{"formula": "C10H12BrNO4", "sg": "P-1, triclinic", "xc": "r2SCAN+rVV10", "distance to the convex hull [meV per atom]": 389, "cohesive energy of the solid [eV per atom]": 4.58, "density ρ [g/cm^3]": 1.77}
{"formula": "Ca6Fe7V3O24", "sg": "I-43d, cubic", "xc": "r2SCAN+U", "distance to the convex hull [meV per atom]": 0.0, "density ρ [g/cm^3]": 4.01, "expt.": "Ca3Fe2(Fe1.5V1.5)O12 (alloy, garnet, Ia-3d): density = 4.005 g/cm³ (ceramic, X-ray density)"}